Calculated properties

* CdSmCsSe₃ [Cmcm]: DFT (PBE) E_f -1.38 eV atom⁻¹
* Cu₄KSb₂ [R-3m]: r2SCAN meta-GGA net spin moment 0.00 μB per atom
* HfZrTi2N4 [Cmmm]: r2SCAN meta-GGA DOS within ~0.2 eV of EF 0.410 states/eV per atom
* ThOs3B2 [P6/mmm], compare: mixture: PBE against the same mixture PBE energy relative to the mixture of competing phases 62 meV/atom
* HfSeTe [P3m1], atomically thin sheet, 4 layers thick: PBE+D3(BJ) cleavage energy Ecl 0.48 J/m2
* ordered In₀.₅Ga₀.₅S₀.₅Se₀.₅, atomically thin sheet, under an in-plane biaxial strain of +1.5%: SCAN lowest q = 0 optical phonon frequency ν_opt (minus sign if imaginary) 51.81 cm-1
* Ag₂KRb₂Cl₅ [Immm]: r²SCAN+rVV10 calculated direct band gap 3.52 eV
* CaF₂ (calcium fluoride) [Fm-3m], +2% biaxial strain parallel to (111), zero out-of-plane strain: DFT-LDA hole effective mass (harmonic mean over directions) 1.970 m_0
* SnPbF₆ [R-3]: DFT (PBEsol) density ρ 6.76 g cm⁻³
* Nb₂K₃O₆ [I4/mmm]: r2SCAN meta-GGA density ρ 3.83 g cm⁻³, signed distance to the hull of all other phases (positive above) 76 meV/atom, cohesive energy 5.43 eV atom⁻¹, Fermi-level density of states 0.19 per eV per atom
* boron-doped diamond (C) with [B] = 10^19.65 cm⁻³ grown at 1700 °C: VASP (PBEsol) (remark: in holes, at the solubility limit) log10 doping limit (cm⁻³) 20.32
* TiBa₂Si₂O₈ [P4bm]: G0W0 with the Bethe-Salpeter equation (from r²SCAN) calculated optical band gap (G0W0-BSE) 4.92 eV, energy of the lowest-lying direct excitonic state at the G₀W₀+BSE level 4.99 eV, calculated exciton binding energy Eb accounted for in the optical band gap 2.14 eV
* Hf₃Ge₃N₈ [R3]: HSE06@PBE calculated electronic band gap 2.33 eV
* B₂O₃ (boron oxide) [Cmcm]: r²SCAN+rVV10 bulk modulus K 60 GPa [expt.: B2O3 (amorphous): bulk modulus 13 GPa (adiabatic)]
* Sc2NCl [P63/mmc]: r²SCAN+rVV10 average volume per atom 14.6 Å^3/atom
* Cu₂UP₂ [P-3m1]: r2SCAN meta-GGA density ρ 8.40 g cm⁻³, Fermi-level density of states 0.30 per eV per atom